Simulation summary

crystal  symmetry  functional  remark  result
hexagonal Laves phase CaMg2  -  rev-vdW-DF2  -  cell volume V (Z = 4) 333.4 Å³
ordered InP0.75Sb0.25  Amm2, orthorhombic  r²SCAN+D4  -  cell volume V 443.1 Å³; number of atoms in the cell 16; volume per atom 27.70 Å³
NbV2Mo3  C2/m, monoclinic  GGA-PBEsol  -  cell volume V (12 atoms) 178.1 Å³
CaIrAu  Imma, orthorhombic  r²SCAN  -  cell volume V (Z = 4) 232.0 Å³
NiAs-type titanium monosulfide  -  r²SCAN  -  cell volume V (4 atoms) 59.45 Å³; volume per atom 14.86 Å³
Zr5NiZn4  P4/mmm, tetragonal  GGA-PBEsol  -  cell volume V (Z = 1) 174.4 Å³; volume per atom 17.44 Å³
MoWPt4Si6  Pm  r²SCAN  -  cell volume V 177.0 Å³; number of formula units Z 1; volume per atom 14.75 Å³
Ti2WNi  Cmmm, orthorhombic  r²SCAN  doubtful: the cells may be in different spin or electronic states, so their differences needn't come from the stated change  cell volume V 117.6 Å³; number of atoms in the cell 8; volume per atom 14.70 Å³
Sr5Ga2  C2/c, monoclinic  PET-OMAD-S (machine-learned potential)  -  cell volume V (28 atoms) 1083 Å³; volume per atom 38.69 Å³
Ti5CrRh4  P4/mmm, tetragonal  GGA-PBEsol  -  cell volume V 142.0 Å³; number of formula units Z 1
In2GaSb3  P3m1  r²SCAN  -  cell volume V 397.6 Å³; number of formula units Z 2; volume per atom 33.14 Å³
Lu3Sc3TaO12  R3, rhombohedral  HSE03  -  cell volume V (hexagonal axes) 691.1 Å³; number of formula units Z 3; volume per atom 12.12 Å³
AlB2N3  P3m1, trigonal  GGA-PBEsol  -  cell volume V 44.27 Å³; number of atoms in the cell 6; volume per atom 7.379 Å³
ilmenite-type magnesium metasilicate  -  GGA-PBEsol  -  cell volume V (hexagonal axes) 265.1 Å³; number of formula units Z 6
δ-TiCu  -  GGA-PBEsol  -  cell volume V (2 atoms) 27.27 Å³
Y2AuAgSb4  P-4m2, tetragonal  revPBE  -  cell volume V (8 atoms) 202.3 Å³
CH2N4  P1  HSE06+D3(BJ)  -  cell volume V 74.69 Å³; number of formula units Z 1
CaMnSiS4  I222  r²SCAN  -  cell volume V (14 atoms) 312.3 Å³; volume per atom 22.31 Å³
Zn3SeC3  P-6m2, hexagonal  r²SCAN  -  cell volume V (Z = 1) 91.26 Å³
Bi5PSe3Te3  P3m1, trigonal  rVV10  -  cell volume V (12 atoms) 381.5 Å³
Fe3S4  Fd-3m  GGA-PBEsol  -  cell volume V (56 atoms) 802.3 Å³; volume per atom 14.33 Å³
Ge2BiSb3S8  C222, orthorhombic  GGA-PBE  -  cell volume V (28 atoms) 667.9 Å³; volume per atom 23.86 Å³
diaspore (aluminum oxyhydroxide)  Pnma, orthorhombic  r²SCAN+D4  -  cell volume V 116.6 Å³; number of formula units Z 4
zinc-blende indium phosphide  F-43m, cubic  LDA  -  cell volume V 199.2 Å³; number of atoms in the cell 8; volume per atom 24.90 Å³